BaPt3B (space group P4mm) was studied in PET-OMat-S (machine-learned potential), where its unit cell volume equals 89.92 Å³, its number of formula units Z equals 1 and its volume per atom equals 17.98 Å³.

Ni2Pd6H (space group Fm-3m) was studied in DFT (r2SCAN), where its conventional cell volume equals 464.8 Å³, its number of atoms in the cell equals 36 and its volume per atom equals 12.91 Å³.